Hg7Cd24PdTe32 (No. 35); r2SCAN+rVV10; conventional cell volume 4401 Å³; number of formula units Z 2; volume per atom 34.38 Å³